We ran r2SCAN meta-GGA on AlFe<sub>2</sub>Sc<sub>6</sub> in Immm, orthorhombic and found that its resistivity times mean free path along worst axis is 62.3 ×10⁻¹⁶ Ω m² and its spin polarisation of current is 10 %.

We ran DFT (PBE) on sodium octaborate in P2<sub>1</sub>/c, monoclinic and found that its formation energy is -2.40 eV per atom. In the lab, it shows a formation enthalpy of -5902.8 kJ/mol (298 K).

We ran r2SCAN meta-GGA on TiEuSiO<sub>5</sub> in C2/c, monoclinic and found that its site moments (Eu) is 6.50 μB and its site moments (Ti) is 0.20 μB.

We ran r2SCAN+rVV10 on CsMgI3 in P63/mmc and found that its distance to the next valence band is 0.19 eV.

When C<sub>30</sub>H<sub>20</sub>Cl<sub>2</sub> in P-1, triclinic is calculated with r2SCAN+rVV10, the mean Bader charge (C) is -0.02 e, the mean Bader charge (H) is 0.06 e and the mean Bader charge (Cl) is -0.27 e.

We ran r2SCAN+rVV10 on Fr<sub>5</sub>HI<sub>4</sub> in I4, tetragonal and found that its quadrupole coupling size (I) is 32.5 MHz and its highest NQR line (I) is 8.91 MHz.

When ThTe (110) on a CoB (210) substrate is calculated with r2SCAN+rVV10, the work of separation is 2.98 J/m², the shortest distance across is 2.56 Å and the contact potential is -2.75 eV.

When BeMgH<sub>4</sub> in I4<sub>1</sub>/amd, tetragonal is calculated with r2SCAN+rVV10, the calculated band gap is 4.51 eV.

We ran HSE06 hybrid DFT on YCsTe<sub>3</sub>O<sub>8</sub> in R-3, rhombohedral and found that its calculated band gap is 4.67 eV.

We ran r2SCAN + spin-orbit coupling on electron transport in CdCu<sub>2</sub>SiSe<sub>4</sub> in Pmn2<sub>1</sub>, orthorhombic (remark: The undoped crystal's own electrons and holes change the coefficient by 10 μV/K or more up to 10¹⁸ per cm³ at 900 K, and the second set's often at heavier doping and lower temperature too. Those values hang on the gap, and on giving electrons and holes the same relaxation time. r2SCAN usually makes a gap too narrow. HSE06 gives these bands a gap of 1.53 eV) and found that its highest power factor over relaxation time (with a coefficient of at least 100 microvolt per K, 900 K) is 6.7 ×10¹⁰ W/(m K² s).

When a niobium-on-aluminum antisite in double perovskite strontium aluminum niobate is calculated with HSE06 hybrid DFT, the transition level above valence band (+2/+1) is 3.59 eV, the transition level below conduction band (+2/+1) is 0.92 eV, the transition level above valence band (+1/0) is 3.86 eV, the transition level below conduction band (+1/0) is 0.66 eV, the transition level above valence band (0/-1) is 3.97 eV and the transition level below conduction band (0/-1) is 0.54 eV.

We ran r2SCAN+rVV10 on ZrN (100) on a PbS (100) substrate and found that its shortest distance across is 2.87 Å.